Within r2SCAN+U, CoNiGeO4 (Imma, #74) is found to have a C_V at 50 K of 11.9 J/(mol K), a C_V at 100 K of 46.2 J/(mol K), a C_V at 200 K of 101.5 J/(mol K), a C_V at 298 K of 130.9 J/(mol K), a C_V at 600 K of 161.0 J/(mol K) and a C_V at 1000 K of 169.4 J/(mol K). intermetallic TaW3Ru2 (Cmm2, #35) was studied in PBEsol+DMFT, where its coefficient of the T-linear term in the electronic heat capacity equals 16.740 mJ/(mol K²). Within DFT (r2SCAN), intermetallic Ca3PdPt8 (R3m, #160) is found to have an energy above the convex hull of 12 meV per atom, a cohesion energy of 5.46 eV/atom, a DOS at E_F of 0.42 per eV per atom, a γ_band of 11.9 mJ/(mol K²), a mass density of 13.69 g cm⁻³ and a spin-orbit-corrected formation energy per atom of -0.785 eV/atom. intermetallic Nb12RhPt3 (Pmmm, #47) was studied in DFT (r2SCAN), where its energy above the convex hull equals 0.0 meV per atom, its cohesion energy equals 6.65 eV/atom, its DOS at E_F equals 1.10 per eV per atom, its γ_band equals 41.6 mJ/(mol K²), its mass density equals 10.86 g cm⁻³ and its spin-orbit-corrected formation energy per atom equals -0.431 eV/atom. Within DFT (r2SCAN), La6Rh2IrPt (R3) is found to have an energy above the convex hull of 34 meV per atom, a cohesion energy of 5.50 eV/atom, a DOS at E_F of 0.67 per eV per atom, a γ_band of 15.7 mJ/(mol K²), a mass density of 7.85 g cm⁻³ and a spin-orbit-corrected formation energy per atom of -0.758 eV/atom. Within r2SCAN+rVV10, the lead lanthanum selenide PbLa4Se3 (I4/mmm, #139) is found to have an energy above the convex hull of 1 meV per atom, a cohesion energy of 5.43 eV/atom, a DOS at E_F of 0.41 per eV per atom, a γ_band of 7.76 mJ/(mol K²), a mass density of 6.86 g cm⁻³ and a spin-orbit-corrected formation energy per atom of -1.931 eV/atom. Within PBEsol+DMFT, V2TaSiC4 (P3m1, #156) (at a pressure of 4.5 GPa) is found to have a coefficient of the T-linear term in the electronic heat capacity of 7.376 mJ/(mol K²). GeAsSe glass (atomic ratio Ge:As:Se = 40:26:34) was studied in r2SCAN+rVV10 (remark: a learned potential made the glass), where its S_vib at T = 300 K equals 4.59 k_B per atom and its ZPVE equals 28.4 meV per atom. intermetallic Cu3Au13 (Amm2, #38) was studied in DFT (r2SCAN), where its energy above the convex hull equals 19 meV per atom, its cohesion energy equals 3.52 eV/atom, its DOS at E_F equals 0.27 per eV per atom, its γ_band equals 10.2 mJ/(mol K²), its mass density equals 17.28 g cm⁻³ and its spin-orbit-corrected formation energy per atom equals -0.012 eV/atom. Within DFT (r2SCAN), intermetallic CuAgZnGa (F-43m, #216) is found to have an energy above the convex hull of 121 meV per atom, a cohesion energy of 2.74 eV/atom, a DOS at E_F of 0.19 per eV per atom, a γ_band of 1.76 mJ/(mol K²) and a mass density of 8.80 g cm⁻³. Within PET-OMAD-S (machine-learned potential), IrSb (P63/mmc) is found to have a lowest zone-centre optic mode frequency (negative when imaginary) of 65.28 cm-1, a coefficient of linear expansion at 300 K averaged over the three principal axes of 8.863 ppm/K, an α_⊥c(300 K) of 11.55 ppm/K, an α_c at 300 K of 3.495 ppm/K, a mean Gruneisen parameter ⟨γ⟩ (300 K) of 2.164 and a C_p at 300 K of 49.00 J/(mol K). Within DFT (PBEsol), In2GaN3 (P-3m1) is found to have a lowest zone-centre optic mode frequency (negative when imaginary) of 105.5 cm-1, a coefficient of linear expansion at 300 K averaged over the three principal axes of 14.23 ppm/K, an α_⊥c(300 K) of 15.07 ppm/K, an α_c at 300 K of 12.56 ppm/K, a mean Gruneisen parameter ⟨γ⟩ (300 K) of 2.690 and a C_p at 300 K of 130.62 J/(mol K). Within PBEsol+DMFT, intermetallic RhPt5Cu4 (P4/mmm, #123) is found to have a coefficient of the T-linear term in the electronic heat capacity of 32.15 mJ/(mol K²). intermetallic La3Ga (P21/m, #11) was studied in DFT (r2SCAN), where its energy above the convex hull equals 55 meV per atom, its cohesion energy equals 3.98 eV/atom, its DOS at E_F equals 0.93 per eV per atom, its γ_band equals 8.76 mJ/(mol K²) and its mass density equals 6.57 g cm⁻³. hafnium trisulfide (HfS3) (P21/m, #11) was studied in r2SCAN+rVV10, where its C_V at 50 K equals 19.6 J/(mol K), its C_V at 100 K equals 48.4 J/(mol K), its C_V at 200 K equals 78.0 J/(mol K), its C_V at 298 K equals 88.4 J/(mol K), its C_V at 600 K equals 96.8 J/(mol K) and its C_V at 1000 K equals 98.8 J/(mol K). CaTiB2O6 (R-3, #148) was studied in DFT (r2SCAN), where its vibrational entropy at 50 K equals 5 J/(mol K), its vibrational entropy at 100 K equals 27 J/(mol K), its vibrational entropy at 200 K equals 87 J/(mol K), its vibrational entropy at 298 K equals 143 J/(mol K), its vibrational entropy at 600 K equals 273 J/(mol K) and its vibrational entropy at 1000 K equals 387 J/(mol K). Within DFT (r2SCAN), intermetallic V4MoCr5 (P4/mmm, #123) is found to have an energy above the convex hull of 80 meV per atom, a cohesion energy of 4.13 eV/atom, a DOS at E_F of 0.82 per eV per atom, a γ_band of 19.3 mJ/(mol K²) and a mass density of 7.19 g cm⁻³. GeV4Te8 (F-43m, #216) was studied in r2SCAN+rVV10, where its energy above the convex hull equals 56 meV per atom, its cohesion energy equals 3.82 eV/atom, its DOS at E_F equals 1.04 per eV per atom, its γ_band equals 32.0 mJ/(mol K²), its mass density equals 6.27 g cm⁻³ and its spin-orbit-corrected formation energy per atom equals -0.443 eV/atom. Within DFT (r2SCAN), intermetallic TiNb2Cu (P4mm, #99) is found to have an energy above the convex hull of 103 meV per atom, a cohesion energy of 5.33 eV/atom, a DOS at E_F of 0.91 per eV per atom, a γ_band of 8.56 mJ/(mol K²) and a mass density of 7.63 g cm⁻³. Within DFT (r2SCAN), the calcium copper antimonide CaCu6Sb4 (P-6, #174) is found to have an energy above the convex hull of 120 meV per atom, a cohesion energy of 3.33 eV/atom, a DOS at E_F of 0.38 per eV per atom, a γ_band of 9.8 mJ/(mol K²), a mass density of 7.46 g cm⁻³ and a spin-orbit-corrected formation energy per atom of -0.094 eV/atom. Within DFT (r2SCAN), intermetallic Ni2IrZn (Cmmm, #65) is found to have an energy above the convex hull of 9 meV per atom, a cohesion energy of 4.60 eV/atom, a DOS at E_F of 0.77 per eV per atom, a γ_band of 7.28 mJ/(mol K²), a mass density of 12.89 g cm⁻³ and a spin-orbit-corrected formation energy per atom of -0.139 eV/atom. the zinc manganese iridium oxide ZnMnIrO6 (P-31c, #163) was studied in r2SCAN+U, where its C_V at 50 K equals 20.7 J/(mol K), its C_V at 100 K equals 59.4 J/(mol K), its C_V at 200 K equals 124.2 J/(mol K), its C_V at 298 K equals 163.8 J/(mol K), its C_V at 600 K equals 205.2 J/(mol K) and its C_V at 1000 K equals 216.9 J/(mol K). Within DFT (r2SCAN), intermetallic Ca3Pd6Ga2 (Im-3m, #229) is found to have an energy above the convex hull of 18 meV per atom, a cohesion energy of 4.09 eV/atom, a DOS at E_F of 0.39 per eV per atom, a γ_band of 10.1 mJ/(mol K²) and a mass density of 6.94 g cm⁻³. Within DFT (r2SCAN), intermetallic Au2Ga2Bi (I4/mmm, #139) is found to have an energy above the convex hull of 97 meV per atom, a cohesion energy of 3.04 eV/atom, a DOS at E_F of 0.37 per eV per atom, a γ_band of 4.40 mJ/(mol K²), a mass density of 12.12 g cm⁻³ and a spin-orbit-corrected formation energy per atom of -0.081 eV/atom. Within PBEsol+DMFT, intermetallic TaPtCoAl (P4mm, #99) is found to have a coefficient of the T-linear term in the electronic heat capacity of 6.768 mJ/(mol K²). intermetallic Co4Rh (I4/m, #87) was studied in DFT (r2SCAN), where its energy above the convex hull equals 0.0 meV per atom, its cohesion energy equals 4.89 eV/atom, its DOS at E_F equals 0.76 per eV per atom, its γ_band equals 8.90 mJ/(mol K²) and its mass density equals 9.60 g cm⁻³. intermetallic Ni4Zn (R-3m, #166) was studied in PBEsol+DMFT, where its coefficient of the T-linear term in the electronic heat capacity equals 70.15 mJ/(mol K²). Within DFT (r2SCAN), LuNi2O4 (Fd-3m) is found to have an energy above the convex hull of 160 meV per atom, a cohesion energy of 5.53 eV/atom, a DOS at E_F of 0.53 per eV per atom, a γ_band of 8.82 mJ/(mol K²) and a mass density of 7.56 g cm⁻³. Within PBEsol+DMFT, a (100) slab of intermetallic Rh3Ni (I4/mmm, #139) (3.7 Å thick film) is found to have a coefficient of the T-linear term in the electronic heat capacity of 42.04 mJ/(mol K²). Within PET-OMAD-S (machine-learned potential), hexagonal close-packed palladium (Pd) is found to have a 298.15 K entropy of 36.63 J/(mol K). In experiments on Pd (Fm-3m), the standard entropy is 8.9 cal/(mol K) (298 K). Within r2SCAN+U+rVV10, the cesium cobalt chloride Cs3Co2Cl8 (R-3m, #166) is found to have an energy above the convex hull of 46 meV per atom, a DOS at E_F of 0.64 per eV per atom, a γ_band of 19.5 mJ/(mol K²) and a mass density of 3.24 g cm⁻³. intermetallic BaGa2Al2 (I4/mmm, #139) was studied in DFT (r2SCAN), where its energy above the convex hull equals 0.0 meV per atom, its cohesion energy equals 3.42 eV/atom, its DOS at E_F equals 0.25 per eV per atom, its γ_band equals 2.95 mJ/(mol K²) and its mass density equals 4.89 g cm⁻³.